First-principles data

F1 S1 Sr1 in Cmce, H interstitial defect (H_i) / r2SCAN with HSE06 band edges / emission FWHM at room temperature for electron capture in charge state 0: 0.42 eV
Mg3Se2S in Cc, S vacancy / r2SCAN+rVV10 with HSE06 band edges / emission FWHM at room temperature for hole capture in charge state 0: 0.57 eV
Mg1 S3 Zn2 in Imm2, Li-for-Mg substitution (Li_Mg) / r2SCAN with HSE06 band edges (remark: further charges may be stable) / emission FWHM at room temperature for electron capture in charge state 0: 0.43 eV
Al2 La4 O9 in P2_1/c, Mg-for-La substitution (Mg_La), Wyckoff position 4e at (0.47, 0.58, 0.19) / r2SCAN with HSE06 band edges / emission FWHM at room temperature for electron capture in charge state 0: 0.75 eV
Ba2 N8 Si5 in Pmn2_1, interstitial Si (Si_i) / r2SCAN with HSE06 band edges (remark: further charges may be stable) / emission FWHM at room temperature for electron capture in charge state +4: 0.59 eV
BaDy2PdO5 in P4/mbm, Ba vacancy / r2SCAN with HSE06 band edges (remark: further charges may be stable) / emission FWHM at room temperature for electron capture in charge state -1: 0.54 eV
ordered Sr0.5Ca0.5F2 in R-3m, interstitial F (F_i) / r2SCAN with HSE06 band edges / emission FWHM at room temperature for electron capture in charge state 0: 0.94 eV
ordered Hf0.875Ti0.125O2 in P1, interstitial Ti (Ti_i) / r2SCAN with HSE06 band edges (remark: further charges may be stable) / emission FWHM at room temperature for hole capture in charge state +3: 0.66 eV
m-hafnia, Ho-for-Hf substitution (Ho_Hf) / r2SCAN with HSE06 band edges / emission FWHM at room temperature for electron capture in charge state 0: 0.62 eV
Ag2 O9 Ti4 in C2/m, Al-for-Ti substitution (Al_Ti), crystallographic site 4i, (x, y, z) = (0.3, 0, 0.61) / r2SCAN with HSE06 band edges (remark: further charges may be stable) / emission FWHM at room temperature for electron capture in charge state 0: 0.53 eV
ZnGaAlO4 in Imma, interstitial H / r2SCAN with HSE06 band edges / emission FWHM at room temperature for hole capture in charge state -1: 0.68 eV
Mg2 S3 Zn1 in Cc, N-for-S substitution (N_S), 4a position with (x, y, z) = (0.38, 0.24, 0.62) / r2SCAN with HSE06 band edges (remark: further charges may be stable) / emission FWHM at room temperature for electron capture in charge state 0: 0.48 eV
3C-silicon carbide in F-43m, Li-for-Si substitution (Li_Si) / r2SCAN with HSE06 band edges (remark: further charges may be stable) / emission FWHM at room temperature for hole capture in charge state -1: 0.40 eV
orthorhombic lithium hexafluoroaluminate, Li vacancy defect (v_Li), 4a position with (x, y, z) = (0.13, 0.65, 0.49) / r2SCAN with HSE06 band edges (remark: further charges may be stable) / emission FWHM at room temperature for electron capture in charge state 0: 0.99 eV
Be1 Te4 Zn3 in I-42m, Zn-on-Te antisite (Zn_Te) / r2SCAN+rVV10 with HSE06 band edges / emission FWHM at room temperature for hole capture in charge state -1: 0.29 eV
yttrium thiophosphate in I4_1/acd, Cr-for-Y substitution (Cr_Y), 8a position with (x, y, z) = (0, 0.25, 0.38) / r2SCAN with HSE06 band edges (remark: further charges may be stable) / emission FWHM at room temperature for hole capture in charge state -1: 0.43 eV